Hf₇Ge₁₆SiO₄₈ (P2, No. 3) by r2SCAN => unit cell volume (72 atoms) 982.8 Å³
TiZrZn2 (Fm-3m) by PBEsol => cell volume (16 atoms) 262.6 Å³
SnNaSbTe₃ (Imm2, No. 44) by r2SCAN+rVV10 => cell volume (Z = 2) 370.9 Å³, volume per atom 30.91 Å³
Fe2SiO3Se (Ima2) by r2SCAN+rVV10 => cell volume 457.5 Å³, number of atoms in the cell 28
Cr₂Sr₃O₆ (I4/mmm, No. 139) by PET-OMat-S (machine-learned potential) => unit cell volume (Z = 2) 313.2 Å³
InAu₄As (F4̄3m, No. 216) by PBEsol => conventional cell volume (24 atoms) 467.5 Å³, volume per atom 19.48 Å³
PbSrRu2O6 (Imm2) by SevenNet-l3i5 (machine-learned potential) => cell volume (Z = 2) 253.3 Å³
GaInSc₂LuN₅ (Imm2, No. 44) by PBEsol => unit cell volume 230.7 Å³, number of formula units Z 2, volume per atom 11.54 Å³
LaB₂C (R3̄m, No. 166) by r2SCAN => unit cell volume (hexagonal axes, 36 atoms) 466.6 Å³
germanium(IV) sulfide (P2₁/c, No. 14) by MACE-MPA-0+D3(BJ) (machine-learned potential) (remark: doubtful: it relaxed to a cell whose proportions differ from the given one's by over 8%) => volume of the conventional unit cell 292.0 Å³, number of formula units Z 4
AlGaSrTe₄ (I222, No. 23) by LDA => volume of the conventional unit cell 434.2 Å³, number of formula units Z 2
Sb₄Se₃Te₃ (Cm, No. 8) by SevenNet-l3i5+D3(BJ) (machine-learned potential) => cell volume (20 atoms) 575.3 Å³, volume per atom 28.76 Å³
SnScSr (P4/nmm, No. 129) by r2SCAN => volume of the unit cell 189.6 Å³, number of formula units Z 2
SiPt (Pm3̄m, No. 221) by BLYP => unit cell volume 31.43 Å³, number of atoms in the cell 2
Ni₂Pd₂GeSi₃ (Pm, No. 6) by PBEsol => unit cell volume 108.4 Å³, number of formula units Z 1
PtIr (R3̄m, No. 166) by r2SCAN => unit cell volume (hexagonal axes) 177.0 Å³, number of formula units Z 6
NbCrCN (P3m1) by r2SCAN => cell volume V 39.48 Å³, number of atoms in the cell 4
Sr3GaRhO6 (R-3c) by r2SCAN => unit cell volume (hexagonal axes) 874.5 Å³, number of formula units Z 6
GaCuCd₄O₆ (P2/m, No. 10) by MACE-MPA-0 (machine-learned potential) => volume of the unit cell 154.0 Å³, number of atoms in the cell 12, volume per atom 12.83 Å³
Cd₄Mg₂TeSSe₄ (C2/m, No. 12) by r2SCAN => unit-cell volume 544.4 Å³, number of formula units Z 2
cotunnite-type TiO2 (Pnma) by PET-OMat-S (machine-learned potential) => conventional cell volume 104.4 Å³, number of formula units Z 4
Al₆GaTi₂ (C2/m, No. 12) by r2SCAN => volume of the conventional unit cell 285.1 Å³, number of atoms in the cell 18, volume per atom 15.84 Å³
Ti₃NbC₂N₂ (I4/mmm, No. 139) by HSE06 => unit cell volume (16 atoms) 158.9 Å³, volume per atom 9.932 Å³
PbZrCaSrO₆ (R3, No. 146) by r2SCAN => unit cell volume (hexagonal axes) 421.3 Å³, number of atoms in the cell 30